Computed values

orthorhombic BiSc₅Te₄ (space group Immm) / r2SCAN+rVV10 / bulk modulus 69 GPa
La8Ge5S (space group I-4) / r2SCAN / bulk modulus 53 GPa